Simulation summary

| Compound | Space group | Functional | Result |
|---|---|---|---|
| Fr2PbBr2Cl2 | I4/mmm | r2SCAN+rVV10 | volume of the unit cell (14 atoms) 575.3 Å³ |
| Sr5In5Si | P-6m2 | DFT-r2SCAN | volume of the unit cell 350.8 Å³; number of atoms in the cell 11; volume per atom 31.89 Å³ |